{"formula": "Ag4Cu5Al3", "sg": "P3m1", "xc": "PBEsol", "cell volume (12 atoms) [Å³]": 167.8, "volume per atom [Å³]": 13.99}
{"formula": "NiSi₂ (nickel disilicide)", "sg": "Fm-3m, No. 225", "xc": "r2SCAN", "unit cell volume [Å³]": 156.1, "number of atoms in the cell": 12}
{"formula": "C54-titanium disilicide", "xc": "PBE", "cell volume V [Å³]": 340.0, "number of atoms in the cell": 24, "volume per atom [Å³]": 14.17}
{"formula": "Li₁₁Co₂N₇", "sg": "P1, No. 1", "xc": "r2SCAN", "cell volume [Å³]": 185.2, "number of atoms in the cell": 20}
{"formula": "Rb₂AgMnF₆", "sg": "Fm-3m, No. 225", "xc": "PBEsol", "unit cell volume (Z = 4) [Å³]": 630.6}
{"formula": "AgCu₂PSe₄", "sg": "I-42m, No. 121", "xc": "HSE06", "cell volume V (16 atoms) [Å³]": 353.6}
{"formula": "ScTiAuGa", "sg": "P4mm, No. 99", "xc": "vdW-DF", "unit cell volume (4 atoms) [Å³]": 74.47}
{"formula": "Nb2MoRu3Si3", "sg": "Amm2", "xc": "BLYP", "unit cell volume (18 atoms) [Å³]": 277.3, "volume per atom [Å³]": 15.40}
{"formula": "Rb₂PtAs₂S₆", "sg": "P-3, No. 147", "xc": "r2SCAN+rVV10", "volume of the unit cell (11 atoms) [Å³]": 272.0}
{"formula": "In5GaAs6", "sg": "C222", "xc": "r2SCAN+D3(BJ)", "unit cell volume (24 atoms) [Å³]": 649.5}
{"formula": "CrNiP₂", "sg": "P6₃/mmc, No. 194", "xc": "r2SCAN", "volume of the conventional unit cell (Z = 2) [Å³]": 100.2}
{"formula": "Sc₅BSe₄", "sg": "R-3m, No. 166", "xc": "r2SCAN+rVV10", "cell volume V (hexagonal axes, Z = 3) [Å³]": 576.9, "volume per atom [Å³]": 19.23}
{"formula": "Li₉Zn₂P₂F₇", "sg": "P4/nmm, No. 129", "xc": "r2SCAN", "unit cell volume [Å³]": 836.8, "number of formula units Z": 4}
{"formula": "KHgAs", "sg": "P6₃/mmc, No. 194", "xc": "r2SCAN+rVV10", "unit cell volume (6 atoms) [Å³]": 173.8}
{"formula": "Sn₂CdO₂Cl₂", "sg": "C2/m, No. 12", "xc": "rVV10", "volume of the conventional unit cell [Å³]": 302.0, "number of formula units Z": 2, "volume per atom [Å³]": 21.57}
{"formula": "BiNbTe₃Se", "sg": "Pmn2₁, No. 31", "xc": "LDA", "unit cell volume (12 atoms) [Å³]": 349.3, "volume per atom [Å³]": 29.11}
{"formula": "BaLuTe₂Br", "sg": "P4/mmm, No. 123", "xc": "PET-MAD-S 1.6 (machine-learned potential)", "cell volume V (Z = 1) [Å³]": 180.8}
{"formula": "RuSi₂", "sg": "Fm-3m, No. 225", "xc": "PBEsol", "cell volume V (12 atoms) [Å³]": 178.3}
{"formula": "Cs2CuNbSe4", "sg": "Fddd", "xc": "revTPSS", "cell volume (Z = 8) [Å³]": 2197}
{"formula": "Sc₂TeS", "sg": "R3m, No. 160", "xc": "r2SCAN+D3(BJ)-ATM", "cell volume V (hexagonal axes) [Å³]": 249.6, "number of formula units Z": 3}
{"formula": "Bi₂O₃ (bismuth oxide)", "sg": "P-3m1, No. 164", "xc": "PBEsol", "cell volume V (5 atoms) [Å³]": 75.96}
{"formula": "NaCa₂PuBr₈", "sg": "P2/m, No. 10", "xc": "r2SCAN+U", "volume of the conventional unit cell (Z = 1) [Å³]": 401.6}
{"formula": "Cu₇Zn", "sg": "P2/m, No. 10", "xc": "SevenNet-0 (machine-learned potential)", "cell volume V (Z = 1) [Å³]": 96.55}
{"formula": "CuMg₂InSe₄", "sg": "I-42m, No. 121", "xc": "r2SCAN", "volume of the conventional unit cell (Z = 2) [Å³]": 407.0}